Calculated properties

- Sr₂ScO₃F (P4/nmm, #129): DFT (r2SCAN) shear modulus G 50.3 GPa, Young's modulus of elasticity 130 GPa, Poisson's ratio σ 0.29, mass density 4.53 g/cm3, inverse volume compressibility 105 GPa, universal elastic anisotropy (A_U) 0.16